{"formula": "LaY2MgCo", "sg": "P4/mmm", "xc": "r2SCAN meta-GGA", "field gradient Vzz (La) [×10²¹ V/m²]": 12.6, "field gradient's asymmetry (La)": 0.00, "quadrupole coupling size (La) [MHz]": 62.7, "highest NQR line (La) [MHz]": 13.4, "field gradient Vzz (Y) [×10²¹ V/m²]": -9.16, "field gradient's asymmetry (Y)": 0.38}